Crystal  Symmetry  Functional  Result
Fe6CoAl  P4/mmm, #123  DFT (r2SCAN)  site moments (Co) 2.00 μB; site moments (Al) -0.13 μB
Zr4Bi3  I-43d, #220  DFT (r2SCAN)  wavelength (dip in reflectance) 420 nm; reflectance (dip in reflectance) 40 %